DFT results

DFT (r2SCAN) predicts that Ca2ZnAsP in Cmc21 has a largest longitudinal e of 0.70 C/m², a largest longitudinal d of 13.7 pC/N, a largest shear d of 22.2 pC/N, a size of hydrostatic d of 2.5 pC/N, a largest longitudinal g of 85.1 mV m/N and a largest thickness coupling k2 of 4.1 %.

hybrid DFT (HSE06) gives ZrRuRhIn in F-43m a calculated band gap of 0.00 eV.